Simulation summary

crystal & symmetry & theory & result \\
\hline
Sc$_3$MnPt$_4$ & #123 & r2SCAN & Sc 3d contribution to N(E$_F$) in states per eV per Sc atom 0.47; Mn 3d contribution to N(E$_F$) in states per eV per Mn atom 0.21; Pt 5d contribution to N(E$_F$) in states per eV per Pt atom 0.25 \\
Cr$_2$FeIr & #71 & r2SCAN & Cr 3d contribution to N(E$_F$) in states per eV per Cr atom 0.59; Fe 3d contribution to N(E$_F$) in states per eV per Fe atom 0.73; Ir 5d contribution to N(E$_F$) in states per eV per Ir atom 0.51 \\
YCI & C2/m & r2SCAN+rVV10 & Y 4d contribution to N(E$_F$) in states per eV per Y atom 0.59; C 2p contribution to N(E$_F$) in states per eV per C atom 0.30; I 5p contribution to N(E$_F$) in states per eV per I atom 0.068 \\
CsCl-type LaHg & #221 & r2SCAN & La 5d contribution to N(E$_F$) in states per eV per La atom 1.54; La 4f contribution to N(E$_F$) in states per eV per La atom 0.14; Hg 5d contribution to N(E$_F$) in states per eV per Hg atom 0.037 \\
V$_5$WMo$_6$ & #71 & r2SCAN & V 3d contribution to N(E$_F$) in states per eV per V atom 0.50; W 5d contribution to N(E$_F$) in states per eV per W atom 0.26; Mo 4d contribution to N(E$_F$) in states per eV per Mo atom 0.38 \\
Zr$_4$Ru$_7$P$_6$ & #229 & r2SCAN & Zr 4d contribution to N(E$_F$) in states per eV per Zr atom 0.19; Ru 4d contribution to N(E$_F$) in states per eV per Ru atom 0.64; P 3p contribution to N(E$_F$) in states per eV per P atom 0.059 \\
GdAg2In & Fm-3m & r2SCAN & Gd 5d contribution to N(E$_F$) in states per eV per Gd atom 0.70; Gd 4f contribution to N(E$_F$) in states per eV per Gd atom 0.029; Ag 4d contribution to N(E$_F$) in states per eV per Ag atom 0.043; In 5s contribution to N(E$_F$) in states per eV per In atom 0.017; In 5p contribution to N(E$_F$) in states per eV per In atom 0.34 \\
Ba3Ag4Ga2 & C2/m & r2SCAN & Ba 5d contribution to N(E$_F$) in states per eV per Ba atom 0.62; Ag 4d contribution to N(E$_F$) in states per eV per Ag atom 0.045; Ga 4s contribution to N(E$_F$) in states per eV per Ga atom 0.043; Ga 4p contribution to N(E$_F$) in states per eV per Ga atom 1.32 \\
BaPd$_6$Sb$_4$ & #187 & r2SCAN & Ba 5d contribution to N(E$_F$) in states per eV per Ba atom 0.40; Pd 4d contribution to N(E$_F$) in states per eV per Pd atom 0.29; Sb 5s contribution to N(E$_F$) in states per eV per Sb atom 0.055; Sb 5p contribution to N(E$_F$) in states per eV per Sb atom 0.47 \\
Cu2Au5Ga & I4/mmm & r2SCAN & Cu 3d contribution to N(E$_F$) in states per eV per Cu atom 0.11; Au 5d contribution to N(E$_F$) in states per eV per Au atom 0.097; Ga 4s contribution to N(E$_F$) in states per eV per Ga atom 0.12; Ga 4p contribution to N(E$_F$) in states per eV per Ga atom 0.45 \\
Y$_5$SnS$_4$ & #87 & r2SCAN & Y 4d contribution to N(E$_F$) in states per eV per Y atom 0.57; Sn 5s contribution to N(E$_F$) in states per eV per Sn atom 0.006; Sn 5p contribution to N(E$_F$) in states per eV per Sn atom 0.20; S 3p contribution to N(E$_F$) in states per eV per S atom 0.063 \\
Mg$_2$FeRuP$_2$ & #72 & r2SCAN & Fe 3d contribution to N(E$_F$) in states per eV per Fe atom 0.85; Ru 4d contribution to N(E$_F$) in states per eV per Ru atom 0.74; P 3p contribution to N(E$_F$) in states per eV per P atom 0.27 \\
Ga$_7$Sn & #225 & r2SCAN & Ga 4s contribution to N(E$_F$) in states per eV per Ga atom 0.13; Ga 4p contribution to N(E$_F$) in states per eV per Ga atom 0.26; Sn 5s contribution to N(E$_F$) in states per eV per Sn atom 0.10; Sn 5p contribution to N(E$_F$) in states per eV per Sn atom 0.32 \\
ScZrRuZn & #216 & r2SCAN & Sc 3d contribution to N(E$_F$) in states per eV per Sc atom 0.47; Zr 4d contribution to N(E$_F$) in states per eV per Zr atom 0.96; Ru 4d contribution to N(E$_F$) in states per eV per Ru atom 0.60; Zn 3d contribution to N(E$_F$) in states per eV per Zn atom 0.020 \\
Nb6C5 & P3112 & r2SCAN & Nb 4d contribution to N(E$_F$) in states per eV per Nb atom 0.48; C 2p contribution to N(E$_F$) in states per eV per C atom 0.098 \\
YPt$_5$ & #65 & r2SCAN & Y 4d contribution to N(E$_F$) in states per eV per Y atom 0.15; Pt 5d contribution to N(E$_F$) in states per eV per Pt atom 1.04 \\
RbCoOsP$_2$ & #119 & r2SCAN & Co 3d contribution to N(E$_F$) in states per eV per Co atom 0.66; Os 5d contribution to N(E$_F$) in states per eV per Os atom 0.37; P 3p contribution to N(E$_F$) in states per eV per P atom 0.20 \\
Cu2Au12Zn5 & C2/m & r2SCAN & Cu 3d contribution to N(E$_F$) in states per eV per Cu atom 0.15; Au 5d contribution to N(E$_F$) in states per eV per Au atom 0.076; Zn 3d contribution to N(E$_F$) in states per eV per Zn atom 0.005 \\
ScZnGa & #186 & r2SCAN & Sc 3d contribution to N(E$_F$) in states per eV per Sc atom 0.31; Zn 3d contribution to N(E$_F$) in states per eV per Zn atom 0.007; Ga 4s contribution to N(E$_F$) in states per eV per Ga atom 0.003; Ga 4p contribution to N(E$_F$) in states per eV per Ga atom 0.085 \\
PtAuZn$_6$ & #166 & r2SCAN & Pt 5d contribution to N(E$_F$) in states per eV per Pt atom 0.18; Au 5d contribution to N(E$_F$) in states per eV per Au atom 0.043; Zn 3d contribution to N(E$_F$) in states per eV per Zn atom 0.005 \\
β-NbPd$_3$ & - & r2SCAN & Nb 4d contribution to N(E$_F$) in states per eV per Nb atom 0.85; Pd 4d contribution to N(E$_F$) in states per eV per Pd atom 0.15 \\
Ce$_8$Re$_{13}$B$_{12}$ & #166 & r2SCAN & Ce 5d contribution to N(E$_F$) in states per eV per Ce atom 0.41; Ce 4f contribution to N(E$_F$) in states per eV per Ce atom 1.80; Re 5d contribution to N(E$_F$) in states per eV per Re atom 0.61; B 2p contribution to N(E$_F$) in states per eV per B atom 0.12 \\
Ba$_5$In$_5$Si & #187 & r2SCAN & Ba 5d contribution to N(E$_F$) in states per eV per Ba atom 0.33; In 5s contribution to N(E$_F$) in states per eV per In atom 0.021; In 5p contribution to N(E$_F$) in states per eV per In atom 0.33; Si 3p contribution to N(E$_F$) in states per eV per Si atom 0.57 \\
K$_3$Cd$_{16}$ & #126 & r2SCAN & Cd 4d contribution to N(E$_F$) in states per eV per Cd atom 0.004 \\
Sr$_3$MgZn$_8$ & #160 & r2SCAN & Sr 4d contribution to N(E$_F$) in states per eV per Sr atom 0.82; Zn 3d contribution to N(E$_F$) in states per eV per Zn atom 0.007 \\
YHf$_3$Zr$_2$N$_6$ & #12 & r2SCAN & Y 4d contribution to N(E$_F$) in states per eV per Y atom 0.31; Hf 5d contribution to N(E$_F$) in states per eV per Hf atom 0.35; Zr 4d contribution to N(E$_F$) in states per eV per Zr atom 0.60; N 2p contribution to N(E$_F$) in states per eV per N atom 0.085 \\
Sc3Ti2TaN6 & C2/m & r2SCAN & Sc 3d contribution to N(E$_F$) in states per eV per Sc atom 0.25; Ti 3d contribution to N(E$_F$) in states per eV per Ti atom 0.96; Ta 5d contribution to N(E$_F$) in states per eV per Ta atom 0.65; N 2p contribution to N(E$_F$) in states per eV per N atom 0.093 \\
Zr6FeCo & Amm2 & r2SCAN & Zr 4d contribution to N(E$_F$) in states per eV per Zr atom 0.77; Fe 3d contribution to N(E$_F$) in states per eV per Fe atom 0.50; Co 3d contribution to N(E$_F$) in states per eV per Co atom 0.50 \\
LaCu$_3$Zn$_2$ & #65 & r2SCAN & La 5d contribution to N(E$_F$) in states per eV per La atom 1.40; La 4f contribution to N(E$_F$) in states per eV per La atom 0.10; Cu 3d contribution to N(E$_F$) in states per eV per Cu atom 0.11; Zn 3d contribution to N(E$_F$) in states per eV per Zn atom 0.011 \\
ZrPd6Zn & P4/mmm & r2SCAN & Zr 4d contribution to N(E$_F$) in states per eV per Zr atom 0.38; Pd 4d contribution to N(E$_F$) in states per eV per Pd atom 0.49; Zn 3d contribution to N(E$_F$) in states per eV per Zn atom 0.009 \\
AuSn$_2$Te & #160 & r2SCAN+rVV10 & Au 5d contribution to N(E$_F$) in states per eV per Au atom 0.062; Sn 5s contribution to N(E$_F$) in states per eV per Sn atom 0.072; Sn 5p contribution to N(E$_F$) in states per eV per Sn atom 0.45; Te 5s contribution to N(E$_F$) in states per eV per Te atom 0.033; Te 5p contribution to N(E$_F$) in states per eV per Te atom 0.27 \\
NiRh$_4$Ga$_5$ & #123 & r2SCAN & Ni 3d contribution to N(E$_F$) in states per eV per Ni atom 0.83; Rh 4d contribution to N(E$_F$) in states per eV per Rh atom 0.47; Ga 4s contribution to N(E$_F$) in states per eV per Ga atom 0.047; Ga 4p contribution to N(E$_F$) in states per eV per Ga atom 0.19 \\